Q: What does r²SCAN give for Sr2Ni3ZnGe4 in P-4m2?
A: The interband contribution to ε<sub>2</sub> at 0.5 eV is 57, the interband contribution to ε<sub>2</sub> at 0.75 eV is 38, the interband contribution to ε<sub>2</sub> at 1 eV is 30, the interband contribution to ε<sub>2</sub> at 1.25 eV is 20, the interband contribution to ε<sub>2</sub> at 1.5 eV is 15 and the interband contribution to ε<sub>2</sub> at 2 eV is 9.6.

Task: estimate the r²SCAN result for Sc<sub>4</sub>InGaO (scandium indium gallium oxide) in Cmcm, orthorhombic.
Answer: plasma frequency ω<sub>p</sub> 1.34 eV, square root of the mean-square Fermi velocity 2.74 ×10⁵ m/s, ρλ 80.8 ×10⁻¹⁶ Ω m², min. plasma freq. 1.29 eV, largest principal value of ω<sub>p</sub> 1.40 eV and ρλ along the most favorable axis 78.8 ×10⁻¹⁶ Ω m²

Task: estimate the r²SCAN result for YSc<sub>2</sub>Mg<sub>2</sub> intermetallic in Cmcm, orthorhombic.
Answer: yttrium electric field gradient (V<sub>zz</sub>) 1.98 ×10²¹ V/m² and asymmetry parameter of the electric field gradient at Y 0.76

Task: estimate the r²SCAN result for HfH2Te in R3m (at 300 K).
Answer: phonon thermal conductivity 7.4 W/(m·K), phonon thermal conductivity of the isotopically pure crystal 7.5 W/(m·K), lattice contribution to the thermal conductivity with 100 nm grains 4.9 W/(m·K), lattice thermal diffusivity α<sub>L</sub> 4.0 mm²/s, isochoric heat capacity Cv 1.85 MJ/(m³ K) and heat-capacity-weighted mean anharmonic linewidth relative to frequency (%) 3.5

Q: What does r²SCAN give for CaMg<sub>5</sub>Pt<sub>2</sub> intermetallic in Immm, orthorhombic?
A: The average Bader volume of Ca is 16.0 Å3, the average Bader volume of Mg is 9.9 Å3 and the average Bader volume of Pt is 53.6 Å3.

Task: estimate the HSE result for LiCl2F8 in C2/c.
Answer: calculated spin-resolved band gap (one channel) 5.86 eV

Task: estimate the r²SCAN result for LiAlO<sub>2</sub> (lithium aluminum oxide) in I4<sub>1</sub>/amd, tetragonal.
Answer: electron effective mass m<sub>n</sub>* (density of states) 0.46 m_e, effective DOS N<sub>c</sub> (T = 300 K) 7.8e+18 cm⁻³, E<sub>CB2</sub> − E<sub>CB1</sub> 3.35 eV, hole mass 1.6 m_e, DOS effective mass m*<sub>DOS</sub> (holes) 5.6 m_e and valence-band effective DOS at 300 K 3.3e+20 cm⁻³

Q: What does r2SCAN+U give for Ba<sub>3</sub>Mn<sub>2</sub>HfO<sub>9</sub> (barium manganese hafnium oxide) in P6<sub>3</sub>/mmc, hexagonal (temp. 600 K)?
A: The lattice thermal conductivity along the a axis is 3.0 W/(m·K), the phonon thermal conductivity along b is 3.0 W/(m·K) and the lattice part of the thermal conductivity along c is 3.6 W/(m·K).

Task: estimate the r2SCAN+rVV10 shifted to the HSE06 gap result for C11H19ClN2Pd in P-1.
Answer: static refractive index n(0) 1.78, electronic dielectric constant 3.16, RI at 589 nm 1.82, Δn(λ → ∞) 0.226, refractive-index anisotropy at 589 nm 0.260 and Abbe no. 23

Task: estimate the r²SCAN result for Rb2Zn(H2P2O7)2·2H2O in P-1.
Answer: mean on-site force constant Φ<sub>ii</sub> of Rb 31 N/m, mean on-site force constant Φ<sub>ii</sub> of Zn 143 N/m, mean on-site force constant Φ<sub>ii</sub> of H 220 N/m, mean on-site force constant Φ<sub>ii</sub> of P 1044 N/m and mean on-site force constant Φ<sub>ii</sub> of O 413 N/m

Q: What does r²SCAN give for MoPd<sub>4</sub>Cu intermetallic in Pmmm, orthorhombic?
A: The cell volume per atom is 14.4 Å3/atom.

Q: What does r²SCAN give for BiAu<sub>3</sub>O<sub>6</sub> (bismuth gold oxide) in C2/m, monoclinic?
A: The wavenumber of the most intense infrared band is 656 cm-1, the maximum IR mode intensity is 1736 km/mol, the total intensity of the IR-active modes is 4829 km/mol and the wavenumber of the highest-lying longitudinal polar phonon is 703 cm-1.

Q: What does GGA-PBEsol give for Zn<sub>7</sub>S<sub>4</sub>Te<sub>3</sub> in R3m, rhombohedral?
A: The frequency of the lowest Γ-point optical mode (negative values denote imaginary frequencies) is 26.88 cm-1, the lattice thermal conductivity (κ<sub>xx</sub> + κ<sub>yy</sub> + κ<sub>zz</sub>)/3 at 300 K is 7.022 W/(m·K), the κ<sub>lat</sub> ⊥ c at 300 K is 7.795 W/(m·K), the lattice thermal conductivity parallel to c (300 K) is 5.478 W/(m·K) and the mean κ<sub>lat</sub> of the monoisotopic crystal at T = 300 K is 7.229 W/(m·K).

Q: What does r2SCAN+U give for the (110) surface of Sr4FeSbO8 in Cmmm (ending in half a plane of Fe over Sr, from the bulk band edges)?
A: The surface ionization energy is 3.77 eV.

Q: What does r2SCAN+U+rVV10 give for RbCaCrCl6 in P-31c?
A: The 4p-projected electron count per Rb site in the occupied bands is 6.0, the centre of gravity of the occupied Rb 4p states with respect to the top of the valence band is -8.44 eV, the 3d-projected electron count per Cr site in the occupied bands is 4.4, the centre of gravity of the occupied Cr 3d states with respect to the top of the valence band is -1.79 eV, the 3p-projected electron count per Cl site in the occupied bands is 5.6 and the centre of gravity of the occupied Cl 3p states with respect to the top of the valence band is -1.41 eV.

Q: What does PBEsol+DMFT at 600 K with a fixed double counting, paramagnetic give for Nb<sub>3</sub>Co<sub>3</sub>C (niobium cobalt carbide) in Fd-3m, cubic?
A: The DMFT-calculated electronic gap of the paramagnet is 0.0 eV, the DMFT mass renormalization is 1.50, the electronic specific heat coefficient γ per formula unit from dynamical mean-field theory is 24.0 mJ/(mol K²), the largest single-axis instantaneous local moment from dynamical mean-field theory is 1.71 Bohr magnetons and the largest long-lived local moment along one axis in paramagnetic DMFT is 0.39 Bohr magnetons.